Formula, Space group, Case, Method, Result
hexagonal Pd2SbTe2, P6_3/mmc, -, r2SCAN+rVV10, electronic DOS at the Fermi energy 0.42 per eV per atom
rhombohedral Mg3Zr2, R-3m, "cadmium substituting for magnesium (next to 9 Mg and 3 Zr), 3.7% Cd", LDA, density of states within about 0.4 eV of the Fermi energy 0.770 states/eV per atom
monoclinic Pb2Ti3O8, C2/m, -, r2SCAN+rVV10, V/N 13.6 A^3/atom
tetragonal ordered Ba0.875Sr0.125TiO3(110), I4mm, "a half-occupied layer of O termination above Ba3SrTi4O4, from the bulk band edges", HSE, CBM depth below vacuum 3.63 eV
monoclinic Y3BiO3, C2/m, p-type transport, HSE06 + SOC, absolute Seebeck coefficient S(T = 300 K) at doping level N = 1e+18 cm⁻³ 526 uV/K; absolute Seebeck coefficient S(T = 300 K) at doping level N = 1e+19 cm⁻³ 329 uV/K; absolute Seebeck coefficient S(T = 300 K) at doping level N = 1e+20 cm⁻³ 143 uV/K; absolute Seebeck coefficient S(T = 300 K) at doping level N = 1e+21 cm⁻³ 28 uV/K
monoclinic C11H12N4O, C2/c, -, HSE, computed VBM–CBM gap 4.07 eV
monoclinic La6CO3N2, C2/m, -, r²SCAN, main component Vzz of the EFG tensor at C -0.11 ×10²¹ V/m²; η of the EFG at C 0.30; main component Vzz of the EFG tensor at N 0.29 ×10²¹ V/m²; η of the EFG at N 1; N NQCC (absolute value) 0.144 MHz; highest nuclear quadrupole resonance frequency of nitrogen 0.144 MHz
ScN(100) on monoclinic HfZrO4(001) [ferroelectric hafnia (100)], -, -, r2SCAN+rVV10, work of separation 1.86 J/m2; minimum interfacial distance 2.02 Å; dipole-induced potential shift at the interface -1.65 eV